First-principles data

Calculations on a substitutional chlorine impurity at the oxygen site in SrCa(CO3)2 in Pmc21 (site 2b at 0.5 0.15 0.88) with r2SCAN with HSE06 band edges (remark: further charges may be stable) yield a zero phonon line (hole capture at charge 0) of 3.70 eV, a relaxation energy (hole capture at charge 0) of 2.57 eV, a mean phonon energy (hole capture at charge 0) of 73 meV, a lower bound on the Huang Rhys factor (hole capture at charge 0) of 35.0, a classical barrier to nonradiative capture (hole capture at charge 0) of 0.12 eV and an emission peak if radiative (hole capture at charge 0) of 1.13 eV.